Computed values

crystal, space group, system, functional, remark, result
zincite (zinc monoxide), -, complex of Sn incorporated on the Zn sublattice and a Zn vacancy, r2SCAN meta-GGA, -, binding energy (positive if they attract) (Sn_Zn(+2) + v_Zn(-1) → Sn_Zn–v_Zn(+1)) 1.57 eV; binding energy (positive if they attract) (Sn_Zn(+2) + v_Zn(-2) → Sn_Zn–v_Zn(0)) 2.17 eV
beta-gallium sesquioxide, -, complex of Hf incorporated on the Ga sublattice and S incorporated on the O sublattice, r2SCAN meta-GGA, -, binding energy (positive if they attract) (Hf_Ga(+1) + S_O(+2) → Hf_Ga–S_O(+3)) -1.06 eV; binding energy (positive if they attract) (Hf_Ga(+1) + S_O(0) → Hf_Ga–S_O(+1)) -0.55 eV
theta-Al2O3, C2/m, vacancy of O next to interstitial H, PBE0, -, binding energy (positive if they attract) (v_O(+2) + H_i(+1) → v_O–H_i(+3)) -0.61 eV; binding energy (positive if they attract) (v_O(0) + H_i(-1) → v_O–H_i(-1)) 0.03 eV
4H-carborundum, -, complex of N incorporated on the C sublattice and a Si vacancy, r2SCAN meta-GGA, N_C–v_Si can rearrange into a lower defect; v_Si can rearrange into a lower defect, binding energy (positive if they attract) (N_C(+1) + v_Si(0) → N_C–v_Si(+1)) 0.60 eV; binding energy (positive if they attract) (N_C(+1) + v_Si(-1) → N_C–v_Si(0)) 1.67 eV; binding energy (positive if they attract) (N_C(+1) + v_Si(-2) → N_C–v_Si(-1)) 2.65 eV; binding energy (positive if they attract) (N_C(+1) + v_Si(-3) → N_C–v_Si(-2)) 3.04 eV
zinc blende ZnTe, -, complex of Cl incorporated on the Te sublattice and Cl incorporated on the Te sublattice, HSE06 hybrid DFT, -, binding energy (positive if they attract) (Cl_Te(+1) + Cl_Te(+1) → Cl_Te–Cl_Te(+2)) -0.22 eV
baddeleyite (zirconium(IV) oxide), -, complex of Si incorporated on the Zr sublattice and interstitial O, HSE06 hybrid DFT, the host may rearrange around Si_Zr–O_i(+2), binding energy (positive if they attract) (Si_Zr(0) + O_i(+2) → Si_Zr–O_i(+2)) 1.02 eV
zinc blende gallium monoarsenide, -, complex of N incorporated on the As sublattice and Si incorporated on the Ga sublattice, HSE06 hybrid DFT, -, binding energy (positive if they attract) (Fermi level at the valence band's top) -0.10 eV; binding energy (positive if they attract) (Fermi level at mid-gap) -0.10 eV; binding energy (positive if they attract) (Fermi level at the conduction band's bottom) 0.24 eV; binding energy (positive if they attract) (between neutral defects) -0.02 eV
CaF2, Fm-3m, La on Ca's site next to a vacancy of F, r2SCAN meta-GGA, -, binding energy (positive if they attract) (La_Ca(+1) + v_F(0) → La_Ca–v_F(+1)) 0.15 eV; binding energy (positive if they attract) (La_Ca(+1) + v_F(-1) → La_Ca–v_F(0)) 0.99 eV; binding energy (positive if they attract) (La_Ca(0) + v_F(-1) → La_Ca–v_F(-1)) 0.69 eV
wurtzite gallium mononitride, -, complex of Ca incorporated on the Ga sublattice and Zn incorporated on the Ga sublattice, HSE06 hybrid DFT, the host may rearrange around Ca_Ga–Zn_Ga(+1), binding energy (positive if they attract) (Fermi level at the valence band's top) 0.93 eV
m-hafnium(IV) oxide, -, complex of Mg incorporated on the Hf sublattice and Li at an interstitial site, HSE06 hybrid DFT, some electrons of Li_i(-1) may be the host's own, binding energy (positive if they attract) (Fermi level at the conduction band's bottom) 0.71 eV
sinoite (disilicon dinitride oxide), -, complex of an O-on-N antisite defect and a Si vacancy, PBE0, O_N–v_Si can rearrange into a lower defect; v_Si(-3) may not be converged; v_Si can rearrange into a lower defect, binding energy (positive if they attract) (O_N(+1) + v_Si(-3) → O_N–v_Si(-2)) 4.40 eV
HfSiO4, I41/amd, vacancy of O next to interstitial H, HSE06 hybrid DFT, the atom fills the vacancy, binding energy (positive if they attract) (Fermi level at mid-gap) 2.08 eV
diamond (carbon), -, complex of substitutional O and a lattice vacancy, HSE06 hybrid DFT, -, binding energy (positive if they attract) (O_C(+1) + v_C(+1) → O_C–v_C(+2)) 4.50 eV; binding energy (positive if they attract) (O_C(+1) + v_C(0) → O_C–v_C(+1)) 4.94 eV; binding energy (positive if they attract) (O_C(0) + v_C(0) → O_C–v_C(0)) 5.27 eV; binding energy (positive if they attract) (O_C(0) + v_C(-1) → O_C–v_C(-1)) 4.57 eV; binding energy (positive if they attract) (O_C(-1) + v_C(-1) → O_C–v_C(-2)) 3.80 eV
InGaZnO4 (indium gallium zinc oxide), "P2/m, no. 10", "complex of Al incorporated on the Ga sublattice and Sn incorporated on the In sublattice, ordered mixed crystal", HSE06 hybrid DFT, -, binding energy (positive if they attract) (Fermi level at the valence band's top) 0.01 eV; binding energy (positive if they attract) (Fermi level at mid-gap) 0.01 eV; binding energy (positive if they attract) (Fermi level at the conduction band's bottom) 0.01 eV; binding energy (positive if they attract) (between neutral defects) 0.01 eV
bixbyite diindium trioxide, "Ia-3, no. 206", complex of Ge incorporated on the In sublattice and F at an interstitial site, r2SCAN meta-GGA, Ge_In–F_i can rearrange into a lower defect; F_i can rearrange into a lower defect, binding energy (positive if they attract) (Ge_In(+1) + F_i(0) → Ge_In–F_i(+1)) 0.34 eV; binding energy (positive if they attract) (Ge_In(+1) + F_i(-1) → Ge_In–F_i(0)) 0.62 eV
ordered Hf0.5Zr0.5O2, "Pc, no. 7", "complex of La incorporated on the Zr sublattice and Mg incorporated on the Hf sublattice, ordered mixed crystal", r2SCAN meta-GGA, the host may rearrange around La_Zr–Mg_Hf(0); the host may rearrange around Mg_Hf(+1); a lower state of Mg_Hf(+1) may be missing, binding energy (positive if they attract) (La_Zr(-1) + Mg_Hf(+1) → La_Zr–Mg_Hf(0)) 1.39 eV
zinc blende gallium monophosphide, "F-43m, no. 216", complex of Mg incorporated on the Ga sublattice and a Ga vacancy, HSE06 hybrid DFT, Mg_Ga–v_Ga(0) can rearrange into a lower defect; Mg_Ga–v_Ga can rearrange into a lower defect; v_Ga can rearrange into a lower defect, binding energy (positive if they attract) (Mg_Ga(-1) + v_Ga(0) + h⁺ → Mg_Ga–v_Ga(0)) 0.86 eV
2H-tungsten(IV) selenide, "P63/mmc, no. 194", complex of N incorporated on the Se sublattice and H at an interstitial site, HSE06 hybrid DFT, -, binding energy (positive if they attract) (Fermi level at the valence band's top) 1.91 eV; binding energy (positive if they attract) (Fermi level at mid-gap) 2.26 eV; binding energy (positive if they attract) (Fermi level at the conduction band's bottom) 1.99 eV; binding energy (positive if they attract) (between neutral defects) 3.08 eV
alpha-tin(II) oxide, -, complex of N incorporated on the O sublattice and a Sn vacancy, HSE06 hybrid DFT, -, binding energy (positive if they attract) (N_O(-1) + v_Sn(-2) + 2 h⁺ → N_O–v_Sn(-1)) -0.75 eV; binding energy (positive if they attract) (N_O(-1) + v_Sn(-2) → N_O–v_Sn(-3)) -1.10 eV
w-aluminium nitride, -, complex of B incorporated on the Al sublattice and Zr incorporated on the Al sublattice, HSE06 hybrid DFT, some electrons of B_Al–Zr_Al(-2) may be the host's own, binding energy (positive if they attract) (Fermi level at the conduction band's bottom) 0.74 eV
CuAu-I ordered In0.5Ga0.5As, -, "complex of Si incorporated on the In sublattice and an In vacancy, ordered mixed crystal", HSE06 hybrid DFT, v_In can rearrange into a lower defect, binding energy (positive if they attract) (Fermi level at the valence band's top) 0.22 eV; binding energy (positive if they attract) (Fermi level at mid-gap) 0.44 eV; binding energy (positive if they attract) (Fermi level at the conduction band's bottom) 0.74 eV; binding energy (positive if they attract) (between neutral defects) 0.85 eV
β-trisilicon tetranitride, "P63/m, no. 176", complex of B incorporated on the Si sublattice and a N vacancy, r2SCAN meta-GGA, B_Si–v_N(-2) has rearranged away from the named sites, binding energy (positive if they attract) (B_Si(-1) + v_N(-1) → B_Si–v_N(-2)) -0.63 eV
zinc blende gallium(III) antimonide, -, complex of Te incorporated on the Sb sublattice and H at an interstitial site, HSE06 hybrid DFT, the host may rearrange around Te_Sb–H_i(0), binding energy (positive if they attract) (Fermi level at the valence band's top) -0.24 eV; binding energy (positive if they attract) (Fermi level at mid-gap) 0.51 eV; binding energy (positive if they attract) (between neutral defects) 1.27 eV
A-lanthanum sesquioxide, -, complex of Y incorporated on the La sublattice and a La vacancy, r2SCAN meta-GGA, the host may rearrange around Y_La–v_La(-1); the host may rearrange around v_La(-1), binding energy (positive if they attract) (Y_La(0) + v_La(-1) → Y_La–v_La(-1)) 0.39 eV
zinc-blende SiGe, F-43m, "B on Si's site next to C on Si's site, an ordered alloy", r2SCAN meta-GGA, B_Si–C_Si(-1) can rearrange into a lower defect; B_Si(-1) can rearrange into a lower defect; C_Si(0) can rearrange into a lower defect, binding energy (positive if they attract) (B_Si(-1) + C_Si(0) → B_Si–C_Si(-1)) -0.11 eV
zinc blende cadmium(II) telluride, "F-43m, no. 216", complex of Na incorporated on the Cd sublattice and Na incorporated on the Cd sublattice, r2SCAN meta-GGA, -, binding energy (positive if they attract) (Na_Cd(-1) + Na_Cd(-1) → Na_Cd–Na_Cd(-2)) -0.32 eV
alpha-quartz silicon(IV) oxide, -, complex of Hf incorporated on the Si sublattice and S incorporated on the O sublattice, HSE06 hybrid DFT, -, binding energy (positive if they attract) (Hf_Si(0) + S_O(+1) → Hf_Si–S_O(+1)) 0.70 eV; binding energy (positive if they attract) (Hf_Si(0) + S_O(0) → Hf_Si–S_O(0)) 0.12 eV
tetragonal rutile tin(IV) oxide, -, complex of Ga incorporated on the Sn sublattice and Ga incorporated on the Sn sublattice, HSE06 hybrid DFT, -, binding energy (positive if they attract) (Fermi level at mid-gap) -0.36 eV; binding energy (positive if they attract) (Fermi level at the conduction band's bottom) -0.38 eV; binding energy (positive if they attract) (between neutral defects) 0.34 eV
ZrSiO4, I41/amd, F on O's site next to a vacancy of Si, r2SCAN meta-GGA, F_O–v_Si can rearrange into a lower defect; the host may rearrange around v_Si(-1); v_Si can rearrange into a lower defect, binding energy (positive if they attract) (F_O(+1) + v_Si(-1) → F_O–v_Si(0)) 2.42 eV
alpha-quartz GeO2, P3121, Si on Ge's site next to Si on Ge's site, PBE0, -, binding energy (positive if they attract) (Si_Ge(0) + Si_Ge(0) → Si_Ge–Si_Ge(0)) 0.00 eV
diamond-cubic germanium, "Fd-3m, no. 227", complex of H at an interstitial site and H at an interstitial site, HSE06 hybrid DFT, -, binding energy (positive if they attract) (Fermi level at the valence band's top) 1.26 eV; binding energy (positive if they attract) (Fermi level at mid-gap) 2.01 eV; binding energy (positive if they attract) (Fermi level at the conduction band's bottom) 1.55 eV; binding energy (positive if they attract) (between neutral defects) 2.59 eV
ZB indium monophosphide, -, complex of N incorporated on the P sublattice and S incorporated on the P sublattice, HSE06 hybrid DFT, -, binding energy (positive if they attract) (Fermi level at the valence band's top) 0.02 eV; binding energy (positive if they attract) (Fermi level at mid-gap) 0.02 eV; binding energy (positive if they attract) (Fermi level at the conduction band's bottom) 0.02 eV; binding energy (positive if they attract) (between neutral defects) 0.02 eV